Simulation summary

DFT (r2SCAN) gives MgNbRh2 (space group Fm-3m) a formation energy from the elements of -0.54 eV/atom.